DFT (PBEsol) run on rhombohedral Mn2Fe3Pt3 in No. 160 (remark: doubtful: the run may have ended in a false, metastable or unconverged electronic or spin state) finished: volume of the conventional unit cell (hexagonal axes) = 322.8 Å³, number of formula units Z = 3, volume per atom = 13.45 Å³
optB88-vdW run on Bi2Sb2S3Se3 in R3m finished: volume of the unit cell (hexagonal axes) = 827.8 Å³, number of formula units Z = 3
DFT (PBEsol) run on rhombohedral Rh4SnAs in No. 166 finished: cell volume V (hexagonal axes, Z = 3) = 298.3 Å³, volume per atom = 16.57 Å³
optB88-vdW run on tetragonal AgAsN2 in No. 122 finished: unit-cell volume = 215.2 Å³, number of formula units Z = 4
PBE+D3 run on monoclinic La2O2(SO4) (lanthanum oxysulfate) in No. 15 finished: unit cell volume = 494.3 Å³, number of formula units Z = 4, volume per atom = 13.73 Å³
r2SCAN+rVV10 run on SnTaSe2 in P63/mmc finished: conventional cell volume = 185.9 Å³, number of atoms in the cell = 8
DFT (r2SCAN) run on orthorhombic ordered CsRu2As1.5P0.5 in No. 38 finished: unit cell volume (20 atoms) = 484.0 Å³
PBE+D3(BJ) run on K2AuP in Cmcm finished: cell volume V (Z = 4) = 432.9 Å³